Computed values

Ga3SbTe3 [Cm] by r2SCAN+rVV10 => unit cell volume (Z = 2) 427.1 Å³
Ag3Ge2NaO6 [C2/m] by DFT (r2SCAN) => unit cell volume 290.9 Å³, number of atoms in the cell 24